{"formula": "Bi₂ZnFeO₆", "sg": "No. 146", "xc": "r²SCAN+U", "average phonon frequency of the Bi atoms [1/cm]": 105, "average phonon frequency of the Zn atoms [1/cm]": 164, "average phonon frequency of the Fe atoms [1/cm]": 241, "average phonon frequency of the O atoms [1/cm]": 356}
{"formula": "CuMg2InS4", "sg": "I-42m", "xc": "r2SCAN", "average phonon frequency of the Cu atoms [1/cm]": 103, "average phonon frequency of the Mg atoms [1/cm]": 262, "average phonon frequency of the In atoms [1/cm]": 125, "average phonon frequency of the S atoms [1/cm]": 252}
{"formula": "zinc-blende InSb", "sg": "F-43m", "xc": "r²SCAN+rVV10", "phonon band center [1/cm]": 118, "T_D derived from the average phonon frequency [K]": 226, "largest phonon band gap [1/cm]": 0, "zero-point energy correction [meV per atom]": 21.9, "constant-volume specific heat (Cv, 298 K) [J/g·K]": 0.204, "experiment": "Debye temperature = 200 K (zincblende, 0 K)"}
{"formula": "CaAgTeF", "sg": "No. 129", "xc": "r2SCAN", "average phonon frequency of the Ag atoms [1/cm]": 78, "average phonon frequency of the Ca atoms [1/cm]": 164, "average phonon frequency of the Te atoms [1/cm]": 99, "average phonon frequency of the F atoms [1/cm]": 232}